Simulation summary

When a vacancy on the dysprosium sublattice in monoclinic DyMoO$_{4}$Cl (C2/m, #12) (Δμ at the growth limit of lowest defect ΔH$_{f}$) is calculated with r²SCAN with HSE06 band edges, the defect formation energy with E$_{F}$ halfway between the VBM and CBM is 4.78 eV.

We ran r²SCAN+rVV10 with HSE06 band edges on silicon substituting for aluminum in defect chalcopyrite CdAl$_{2}$Te$_{4}$ (I$\bar{4}$, #82) (2b lattice site, (x, y, z) = (0, 0, 0.5), growth limit where this defect forms most easily) and found that its defect formation energy with E$_{F}$ halfway between the VBM and CBM is 0.70 eV.

When iron substituting for beryllium in SiS2-type beryllium iodide (μ$_{i}$ fixed by the host's decomposition phases) is calculated with r²SCAN+rVV10 with HSE06 band edges, the defect formation energy with E$_{F}$ halfway between the VBM and CBM is 1.92 eV.

We ran r²SCAN with HSE06 band edges on C on Si's site in hexagonal WSi2 (P6222) (in the growth that favours it most) and found that its defect formation energy with E$_{F}$ halfway between the VBM and CBM is 4.05 eV.

We ran r²SCAN with HSE06 band edges on Ca vacancy in Ba2CaPd3O6 (Fmmm) (in the growth that favours it most) (remark: further charges may be stable) and found that its defect formation energy with E$_{F}$ halfway between the VBM and CBM is 0.33 eV.

We ran r²SCAN with HSE06 band edges on a vacancy on the barium sublattice in tetragonal BaSm$_{2}$PtO$_{5}$ (P4/mbm, #127) (Δμ at the growth limit of lowest defect ΔH$_{f}$) (remark: further charges may be stable) and found that its defect formation energy with E$_{F}$ halfway between the VBM and CBM is 0.12 eV.

We ran r²SCAN with HSE06 band edges on nitrogen substituting for sulfur in cubic BiIrS (P2$_{1}$3, #198) (Δμ at the growth limit of lowest defect ΔH$_{f}$) and found that its defect formation energy with E$_{F}$ halfway between the VBM and CBM is 3.65 eV.

When tin substituting for indium in cubic ordered In$_{0.75}$Al$_{0.25}$P (P$\bar{4}$3m, #215) (Δμ at the growth limit of lowest defect ΔH$_{f}$) is calculated with r²SCAN with HSE06 band edges, the defect formation energy with E$_{F}$ halfway between the VBM and CBM is 0.04 eV.

We ran r²SCAN with HSE06 band edges on Mg vacancy in brannerite-type MgV2O6 (C2/m) (in the growth that favours it most) and found that its defect formation energy with E$_{F}$ halfway between the VBM and CBM is 2.55 eV.

When a barium antisite on the copper site in orthorhombic BaCu$_{6}$Ge$_{2}$S$_{8}$ (Pbcm, #57) (8e position (0.44, 0.59, 0.55), grown under conditions most conducive to this defect) is calculated with r²SCAN with HSE06 band edges, the defect formation energy with E$_{F}$ halfway between the VBM and CBM is 1.60 eV.

We ran r²SCAN+rVV10 with HSE06 band edges on Mg on In's site in In3AlSb4 (I-42m) (site 2a at 0 0 0, in the growth that favours it most) and found that its defect formation energy with E$_{F}$ halfway between the VBM and CBM is 0.24 eV.

When C on As's site in ZnAs (Pbca) (in the growth that favours it most) is calculated with r²SCAN with HSE06 band edges, the defect formation energy with E$_{F}$ halfway between the VBM and CBM is 2.63 eV.